DFT results

At the HSE12s level, CoCuP (space group No. 216) shows a cell volume V (12 atoms) of 144.1 Å³ and a volume per atom of 12.01 Å³.